First-principles data

formula	symmetry	system	functional	remark	result	measured
CoIr	P4/mmm	-	DFT (r2SCAN)	-	mean Bader charge (Co) 0.47 e; mean Bader charge (Ir) -0.47 e	-
RuRh2IrGa4	R-3m	-	DFT (r2SCAN)	-	theoretical band gap 0.0 eV	-
chalcopyrite silver aluminum ditelluride	-	aluminum antisite on the tellurium site, in the growth that favours it most	r²SCAN+rVV10 with HSE06 band edges	-	formation energy with Fermi level at valence band top (charge +3) 2.74 eV; formation energy with Fermi level at valence band top (charge +2) 2.73 eV; formation energy with Fermi level at valence band top (charge +1) 2.55 eV; formation energy with Fermi level at valence band top (charge 0) 3.10 eV; formation energy with Fermi level at valence band top (charge -1) 4.09 eV; formation energy with Fermi level at valence band top (charge -2) 6.19 eV	-
CaCuTeF	P4/nmm	holes	HSE06 + spin-orbit coupling	-	highest power factor over relaxation time (with a coefficient of at least 100 microvolt per K, 300 K) 6.0 ×10¹⁰ W/(m K² s)	-
EuMgGa3	I-4m2	-	DFT (r2SCAN)	-	states at the Fermi level per eV per atom of its element (Eu 5d) 0.36; states at the Fermi level per eV per atom of its element (Eu 4f) 0.45; states at the Fermi level per eV per atom of its element (Ga 4s) 0.023; states at the Fermi level per eV per atom of its element (Ga 4p) 0.22	-
Cd5Se4S	P3m1	-	hybrid DFT (HSE06)	-	theoretical least direct gap 1.57 eV	-
hexagonal YGa2 (10-11) on top of tetragonal FeSn2 (100)	-	-	r²SCAN+rVV10	-	work of separation 2.18 J/m²; shortest distance across 2.40 Å; contact potential 0.18 eV	-
Ti24CrAl7	P-6m2	double counting: fixed, bands: pbesol, kelvin: 600	PBEsol+DMFT at 600 K with a fixed double counting	-	magnetic ions' share of the states at the poorer edge of the gap by DMFT, taken as 0 if there is no gap or a wide band sets it 0.00 %	-
ZnS2O6·6H2O	P-1	-	r²SCAN+rVV10 shifted to the HSE06 gap	-	onset of direct absorption at 1 per μm 7.36 eV; theoretical onset above band gap 0.16 eV; onset of direct absorption at 10 per μm 7.50 eV; direct absorption at 589 nm 0.00 per μm; efficiency of an ideal solar cell 0.5 μm thick by direct absorption 0.0 %	-
Pu2MnH6	Fm-3m	-	hybrid DFT (HSE06)	-	theoretical band gap 0.0 eV	-
copper zinc silicon selenide	I-4	-	DFT (r2SCAN)	-	bulk over shear modulus 2.24; longitudinal sound speed 4.64 km/s; transverse sound speed 2.46 km/s; mean sound speed 2.74 km/s; Debye temperature 296 K; minimum lattice thermal conductivity 0.70 W/(m K)	-
ZrTiS4	P2/m	-	r²SCAN + spin-orbit coupling	-	valence spin splitting 0.00 meV; valence spin splitting coefficient α 0.00 eV Å; conduction spin splitting 0.00 meV; conduction spin splitting coefficient α 0.00 eV Å	-
CdZn2I6	Pc	-	hybrid DFT (HSE06)	-	theoretical least direct gap 3.99 eV	-
Pd6Sn2As	P-62m	-	DFT (r2SCAN)	-	interband ε2 (0.5 eV) 37; interband ε2 (0.75 eV) 30; interband ε2 (1 eV) 27; interband ε2 (1.25 eV) 34; interband ε2 (1.5 eV) 33; interband ε2 (2 eV) 23	-
CaLa8Co2	C2/m	-	DFT (r2SCAN)	-	interband ε2 (0.5 eV) 75; interband ε2 (0.75 eV) 54; interband ε2 (1 eV) 42; interband ε2 (1.25 eV) 35; interband ε2 (1.5 eV) 29; interband ε2 (2 eV) 23	-
phenakite (beryllium orthosilicate)	-	-	HSE06+D3	of the electrons alone, at long wavelengths	refractive index 1.65; birefringence 0.0156	refractive index 1.654 (phenacite, at 589 nm, single listed index), size of the birefringence 0.016 (phenakite, single crystal, at 589 nm)
YCu2ScTe4	P2/m	at 300 K	r²SCAN+rVV10	-	lattice thermal conductivity (a) 1.4 W/(m K); lattice thermal conductivity (b) 2.5 W/(m K); lattice thermal conductivity (c) 1.6 W/(m K)	-
cobalt arsenide sulfide	Pmn21	+2.4% shear strain between [010] and [001]	hybrid DFT (HSE06)	-	theoretical band gap 0.8 eV	unstrained CoAsS (cobaltite, Pca21): band gap 0.75 eV (298 K)
cubic SrTl (110) on top of cubic Cu3TaSe4 (110)	-	-	r²SCAN+rVV10	this method failed a lab check: work of separation	work of separation 1.05 J/m²	-
Tl2HgGeSe4	I-42m	-	r²SCAN+rVV10	-	mean electron effective mass 0.27 electron masses	-
Mg5Pd6Sb	Cmmm	-	DFT (r2SCAN)	-	permittivity at 633 nm (ε1) -7.4; permittivity at 633 nm (ε2) 7.8	-
La2Ni4Cu5	Fmmm	-	DFT (r2SCAN)	-	quadrupole coupling size (Ni) 9.58 MHz; highest NQR line (Ni) 5.32 MHz	-
Hf2CN4	P-3m1	+3% biaxial strain in the (0001) plane	hybrid DFT (HSE06)	-	theoretical band gap 3.5 eV	-
Ac2Ge2Te	Cmmm	-	r²SCAN+rVV10	-	density 8.18 g/cm³; energy above competing phases 84 meV/atom; cohesive energy 4.78 eV/atom; states at Fermi level 0.29 per eV per atom	-